crystal, symmetry, theory, remark, ΔE_f [eV/atom], observed
In2Ti5N3, R-3m, r²SCAN, -, -1.35, -
BaGa2MoS6, Pc, r²SCAN, -, -1.23, -
cubic LiH, #225, r2SCAN+rVV10, -, -0.48, "formation enthalpy = -21.61 kcal/mol (rock-salt, 298 K)"
rhombohedral Zn4MgSSe4, #160, PBEsol, -, -0.79, -
trigonal V2MnAg2BaO8, #147, r2SCAN+U, -, -2.14, -
Mg2CuZnO4, Pmm2, r2SCAN+rVV10, -, -1.96, -
monoclinic Ga2Pt2Ba, #14, r²SCAN, -, -0.92, -
YSc2SiC, P4/mmm, PBEsol, -, -0.66, -
monoclinic C3H6O2, #14, r2SCAN+rVV10, -, -0.55, -
cubic ordered Ba0.75Ca0.25O, #221, r²SCAN, doubtful: two programs disagree under PBEsol, -2.79, -
rhombohedral ordered HgTe0.8S0.2, #160, r2SCAN+rVV10, -, -0.14, -
tetragonal NaRbTe, #129, r²SCAN, -, -1.22, -